{"compound": "monoclinic Na2VS2F", "space_group": "C2/m", "method": "PBEsol+DMFT", "maximum dynamically screened moment of a d shell in the paramagnetic state [μB]": 1.692, "highest instantaneous on-site magnetic moment of the d electrons [μB]": 2.289, "quasiparticle mass enhancement factor m*/mb": 3.198}
{"compound": "β-MoB", "space_group": "Cmcm", "method": "PBEsol+DMFT", "maximum dynamically screened moment of a d shell in the paramagnetic state [μB]": 0.046, "highest instantaneous on-site magnetic moment of the d electrons [μB]": 1.717, "quasiparticle mass enhancement factor m*/mb": 1.087}
{"compound": "tetragonal Ba2LaRuS2O4", "space_group": "I4/mmm", "method": "PBEsol+DMFT", "remark": "not the ground state", "maximum dynamically screened moment of a d shell in the paramagnetic state [μB]": 2.350, "highest instantaneous on-site magnetic moment of the d electrons [μB]": 2.680}
{"compound": "monoclinic Cu2CrScO4", "space_group": "C2/m", "method": "PBEsol+DMFT", "maximum dynamically screened moment of a d shell in the paramagnetic state [μB]": 2.947, "highest instantaneous on-site magnetic moment of the d electrons [μB]": 3.081}
{"compound": "L12 Pd3Sn", "method": "PBEsol+DMFT", "maximum dynamically screened moment of a d shell in the paramagnetic state [μB]": 0.015, "highest instantaneous on-site magnetic moment of the d electrons [μB]": 0.673, "quasiparticle mass enhancement factor m*/mb": 1.026}
{"compound": "tetragonal BaSrCaFeO6", "space_group": "I-4m2", "method": "PBEsol+DMFT", "maximum dynamically screened moment of a d shell in the paramagnetic state [μB]": 2.640, "highest instantaneous on-site magnetic moment of the d electrons [μB]": 2.950}
{"compound": "tetragonal SrCo2Ga2(100)", "space_group": "I4/mmm", "system": "4.1 Å thick film", "method": "PBEsol+DMFT", "maximum dynamically screened moment of a d shell in the paramagnetic state [μB]": 0.771, "highest instantaneous on-site magnetic moment of the d electrons [μB]": 1.516, "quasiparticle mass enhancement factor m*/mb": 2.294}
{"compound": "Nb6InSn", "space_group": "Pm-3", "method": "PBEsol+DMFT", "maximum dynamically screened moment of a d shell in the paramagnetic state [μB]": 0.198, "highest instantaneous on-site magnetic moment of the d electrons [μB]": 1.751, "quasiparticle mass enhancement factor m*/mb": 1.147}
{"compound": "tetragonal FeAu12In3", "space_group": "P4/mmm", "method": "PBEsol+DMFT", "maximum dynamically screened moment of a d shell in the paramagnetic state [μB]": 2.784, "highest instantaneous on-site magnetic moment of the d electrons [μB]": 2.854}
{"compound": "tetragonal MnCo3Al2Ga2", "space_group": "P4/mmm", "system": "P4/mmm site ordering, fraction of unlike pairs = 17%", "method": "PBEsol+DMFT", "maximum dynamically screened moment of a d shell in the paramagnetic state [μB]": 2.301, "highest instantaneous on-site magnetic moment of the d electrons [μB]": 2.820}
{"compound": "cubic LiYPdGe", "space_group": "F-43m", "method": "PBEsol+DMFT", "maximum dynamically screened moment of a d shell in the paramagnetic state [μB]": 0.000, "highest instantaneous on-site magnetic moment of the d electrons [μB]": 0.770}
{"compound": "Co4Al3Si", "space_group": "P4/mmm", "method": "PBEsol+DMFT", "maximum dynamically screened moment of a d shell in the paramagnetic state [μB]": 0.250, "highest instantaneous on-site magnetic moment of the d electrons [μB]": 1.325, "quasiparticle mass enhancement factor m*/mb": 1.507}